First-principles data

compound & symmetry & method & result \\
\hline
Pb2In & I4/mmm & GGA-PBE & cell volume V (6 atoms) 186.0 Å³ \\
HgCd2ZnSe4 & I-42m & r²SCAN+rVV10 & unit cell volume (16 atoms) 430.1 Å³ \\
SrZnIn₃ & Cmcm & r²SCAN & unit-cell volume 519.4 Å³; number of atoms in the cell 20; volume per atom 25.97 Å³ \\
Au2SbTe & R-3m & r²SCAN+SOC & unit cell volume (hexagonal axes, 12 atoms) 281.6 Å³; volume per atom 23.46 Å³ \\
hexagonal FeNiGe & - & GGA-PBE & cell volume 73.61 Å³; number of formula units Z 2 \\
TmAgSi & P-62m & r²SCAN & unit cell volume (9 atoms) 172.8 Å³ \\
CaSc₂Si₂O₈ & P3̄c1 & GGA-PBE & unit-cell volume (Z = 2) 387.5 Å³ \\
Co3Si2 & R-3m & MACE-MPA-0 (machine-learned potential) & volume of the conventional unit cell (hexagonal axes) 359.3 Å³; number of atoms in the cell 30 \\